{"formula": "orthorhombic Ru₃Al₂Si", "sg": "Cmmm", "xc": "HSE", "lowest ω_opt(Γ) (< 0 if imaginary) [1/cm]": 123.4}
{"formula": "orthorhombic ZrAl₂Si", "sg": "Cmcm", "xc": "GGA-PBEsol", "lowest ω_opt(Γ) (< 0 if imaginary) [1/cm]": 130.2, "electron-phonon coupling parameter": 0.329, "conduction-electron mean free path at 300 K [nm]": 8.606}
{"formula": "C10H20MgO12", "sg": "P-1", "case": "at 1.5 GPa", "xc": "PET-OMat-S+D3(BJ) (machine-learned potential)", "lowest ω_opt(Γ) (< 0 if imaginary) [1/cm]": 59.79}
{"formula": "K2NiF4-type Ca₂SiO₄", "xc": "WC", "lowest ω_opt(Γ) (< 0 if imaginary) [1/cm]": 204.4}